1. CrMo2Pd6Zn3 intermetallic (space group Cmmm): HSE06 (remark: not the ground state) total spin moment 4.20 μB/formula unit